Calculated properties

SrMnCrO₄ in P2₁/m, no. 11 by DFT (r2SCAN) => unit-cell volume 178.5 Å³, number of atoms in the cell 14, volume per atom 12.75 Å³
LiCuCoF₆ in P4₂nm, no. 102 by DFT (r2SCAN) => conventional cell volume 189.7 Å³, number of atoms in the cell 18